DFT-HSE06 gives PbSiO4 (I41/amd) a computed bandgap energy of 2.0 eV. r2SCAN+rVV10 gives NpCsSe₃ (Pm3̄m) a magnitude of the Np spin magnetic moment with spin-orbit coupling of 2.48 μB and a net spin moment with SOC of 1.90 μB per formula unit. DFT-r2SCAN gives RhV₁₂Ge₃ (Pmmm) a Ge 4p electron count per atom (filled states) of 3.3 and a mean energy of the filled germanium 4p states measured from the Fermi level of -3.76 eV. DFT-HSE06 predicts that a (112̄0)-oriented Cd₃Mg₂S₄Se surface (R3m) (8.2 Å slab) has a computed min. direct gap of 2.970 eV. PET-OMAD-S+D3(BJ) (machine-learned potential) predicts that ordered CdS₀.₆Te₀.₄ (I4̄m2) has a lowest zone-centre optic mode frequency (negative when imaginary) of 24.49 cm^-1. DFT-r2SCAN gives Au₂LaGeSi (I4mm) a Ge 4s electron count per atom (filled states) of 1.4, a mean energy of the filled germanium 4s states measured from the Fermi level of -9.01 eV, a Ge 4p electron count per atom (filled states) of 3.0, a mean energy of the filled germanium 4p states measured from the Fermi level of -3.49 eV, a Si 3p electron count per atom (filled states) of 3.0 and a mean energy of the filled silicon 3p states measured from the Fermi level of -4.02 eV. DFT-r2SCAN gives GaNi₁₂Co₃ (P4/mmm) a mean atomic volume of 11 Å^3/atom. DFT-r2SCAN predicts that GaIn₂Na₃O₆ (C2/m) has a formation enthalpy of -1.9 eV per atom. r2SCAN+U predicts that BiMnCrO6 (P42nm) has a formation enthalpy of -1.6 eV per atom. DFT-r2SCAN predicts that X2-Sc₂SiO₅ (C2/c) has a pressure dependence ∂νi/∂P of the highest-frequency vibration of 5.1 cm-1/GPa, a Grüneisen parameter of the highest-frequency mode of 0.63 and a volumetric elastic modulus of 126 GPa. r2SCAN and r2SCAN+rVV10 predicts that CdMgSeS (P3m1) has an ε∞ of 4.79, an ionic part of the relative permittivity of 2.88, a refractive index n of 2.19, an optical anisotropy Δn of 0.024, a normal-incidence reflectance below the band gap of 0.139 and an electronic part of the polarisability (αel) of 13.6 Å³ per formula unit. DFT-r2SCAN gives Cr₃HfGe₂ (P6₃/mmc) a perceptual lightness L* of 78, a CIE a* of 1, a b* value of 2 and a CIE 1976 a,b chroma of 3. DFT-r2SCAN gives SnNiYb (Pnma) a C11 of 126 GPa, a C12 of 38.6 GPa, a C13 of 61.3 GPa, a C22 of 146 GPa, a C23 of 78.4 GPa and a C33 of 126 GPa. r2SCAN+U predicts that Ba3FeSbO7 (I4mm) has an rms vibrational amplitude of barium along a single axis at T = 298 K of 0.077 Å, an rms vibrational amplitude of iron along a single axis at T = 298 K of 0.071 Å, an rms vibrational amplitude of antimony along a single axis at T = 298 K of 0.055 Å and an rms vibrational amplitude of oxygen along a single axis at T = 298 K of 0.090 Å. r2SCAN+rVV10 with HSE06 band edges predicts that a Te atom occupying a Sb lattice site in Al₂Sr₅Sb₆ (Pnma) (Wyckoff position 8d at (0.17, 0.56, 0.17), chemical potential limit that minimizes the defect formation energy) (remark: further charges may be stable) has an E_f(q = +1, EF = E_VBM) of 0.56 eV. DFT-r2SCAN predicts that InMg₅Y₄ (C2/m) has a bulk modulus of elasticity of 45.9 GPa. DFT (LDA) gives a Hf atom occupying a W lattice site in Cr₂WV (P4/mmm) (on 1 of 8 sublattice sites) (remark: doubtful: it includes the strain energy of another functional's geometry) a substitutional energy of 0.7 eV. HSE06 + SOC gives hole-type charge carriers in Sr₃Te₂S (P3̄m1) a thermopower at 300 K for a doping level of 1e+18 cm⁻³ of 396 μV K⁻¹, a thermopower at 300 K for a doping level of 1e+19 cm⁻³ of 208 μV K⁻¹, a thermopower at 300 K for a doping level of 1e+20 cm⁻³ of 75 μV K⁻¹ and a thermopower at 300 K for a doping level of 1e+21 cm⁻³ of 26 μV K⁻¹. DFT-r2SCAN gives Y4Zr (I4/m) a resistivity × MFP, worst axis of 30.5 ×10⁻¹⁶ Ω m² and a transport spin polarization Pt of 11 %. r2SCAN+rVV10 predicts that Al₂SrTe₄ (P4/nbm) (temp. 300 K) has a median vg (heat carriers, lowest-κ direction) of 1.2 km/s and a median τ of heat-carrying phonons along the direction of lowest κ of 15 ps. DFT-r2SCAN gives GaIr₂LaGe (P4/nmm) (remark: metallic, and in good metals electrons carry most of the heat) a K/G of 3.26, a longitudinal wave speed cL of 4.30 km/s, a transverse acoustic velocity of 2.00 km/s, a vm of 2.26 km/s, a characteristic Debye temperature Θ of 253 K and a lower limit of lattice thermal conductivity of 0.66 W/(m K). r2SCAN+rVV10 predicts that PdSnBi (F-43m) has a formation enthalpy of -0.2 eV per atom. r2SCAN + SOC gives In₃AsSe₃ (Cm) (remark: The undoped crystal's own electrons and holes change the coefficient by 10 μV/K or more up to 10¹⁸ per cm³ at 600 K and up to 10¹⁹ at 900 K, and the second set's often at heavier doping and lower temperature too. Those values, of which some even have their sign reversed, hang on the gap, and on giving electrons and holes the same relaxation time. r2SCAN usually makes a gap too narrow. HSE06 gives these bands a gap of 0.91 eV) a Seebeck coefficient along the maximum-conductivity direction at zero doping and T = 300 K of -363 μV K⁻¹, a Seebeck coefficient along the maximum-conductivity direction at zero doping and T = 600 K of -149 μV K⁻¹, a Seebeck coefficient along the maximum-conductivity direction at zero doping and T = 900 K of -89 μV K⁻¹, a zero-doping Seebeck coefficient at 300 K in the second most conductive principal direction of -738 μV K⁻¹, a zero-doping Seebeck coefficient at 600 K in the second most conductive principal direction of -385 μV K⁻¹ and a zero-doping Seebeck coefficient at 900 K in the second most conductive principal direction of -279 μV K⁻¹. r2SCAN+rVV10 predicts that In8Bi3 (C2/m) has a mean In Bader volume of 26.2 Å³ and a mean Bi Bader volume of 32.2 Å³. DFT-r2SCAN predicts that SrAu5Si2Bi (P4/mmm) has an Au 5d electron count per atom (filled states) of 9.7, a mean energy of the filled gold 5d states measured from the Fermi level of -4.94 eV, a Si 3p electron count per atom (filled states) of 3.3, a mean energy of the filled silicon 3p states measured from the Fermi level of -3.66 eV, a Bi 6s electron count per atom (filled states) of 1.9 and a mean energy of the filled bismuth 6s states measured from the Fermi level of -11.21 eV. r2SCAN with HSE06 band edges gives Zr on La's site in La2Si2O7 (C2/m) (remark: further charges may be stable) a zero-phonon energy for hole capture at a centre of charge 0 of 5.22 eV, an avg. phonon energy (h⁺ capture at q = 0) of 73 meV and an emission peak energy for radiative hole capture in charge state 0 of 4.03 eV. DFT-r2SCAN gives Y₂CaS₄ (Pnma) a square root of the a-axis mean-square displacement of Ca at 298 K of 0.100 Å, a √⟨u_b²⟩ of Ca at 298 K of 0.096 Å, an rms displacement of Ca along c at 298 K of 0.111 Å, a square root of the a-axis mean-square displacement of Y at 298 K of 0.084 Å, a √⟨u_b²⟩ of Y at 298 K of 0.081 Å and an rms displacement of Y along c at 298 K of 0.095 Å. r2SCAN+U+rVV10 shifted to the HSE06 gap predicts that NaPbMnBr5 (C2/c) has a refractive index (589 nm, 56° from c) of 1.98, a b-axis refractive index at 589 nm of 1.98 and a refractive index at 589 nm for light polarized at 31° to a of 2.00. r2SCAN + SOC predicts that hole-type charge carriers in CdCuAgGeSe₄ (I4̄) (remark: The undoped crystal's own electrons and holes change the coefficient by 10 μV/K or more up to 10¹⁸ per cm³ at 300 K, up to 10¹⁹ at 600 K and up to 10²⁰ at 900 K, and the second set's often at heavier doping and lower temperature too. Those values, of which some even have their sign reversed, hang on the gap, and on giving electrons and holes the same relaxation time. r2SCAN usually makes a gap too narrow. HSE06 gives these bands a gap of 0.76 eV) has a highest power factor normalised by the relaxation time at 300 K of 13 ×10¹⁰ W/(m K² s), a highest power factor normalised by the relaxation time at 600 K of 40 ×10¹⁰ W/(m K² s) and a highest power factor normalised by the relaxation time at 900 K of 64 ×10¹⁰ W/(m K² s). HSE06 + SOC predicts that IrNbSi (Pnma) has a c-axis electrical conductivity per relaxation time σ/τ of the undoped material at 300 K of 46 ×10¹⁸ per Ω m s, a c-axis electrical conductivity per relaxation time σ/τ of the undoped material at 600 K of 47 ×10¹⁸ per Ω m s and a c-axis electrical conductivity per relaxation time σ/τ of the undoped material at 900 K of 48 ×10¹⁸ per Ω m s. r2SCAN + SOC gives C₇H₄AgNO₅ (P2₁/c) a spin splitting ΔEVB of 0.00 meV, a k-linear spin-splitting coefficient of the valence band of 0.00 eV Å, a conduction band spin-splitting energy of 0.00 meV and a SOC-induced spin-splitting parameter α (conduction band) of 0.00 eV Å. DFT-r2SCAN predicts that AgCs (Fm3̄m) has an electronic part of the relative permittivity at the r²SCAN level of 5.27.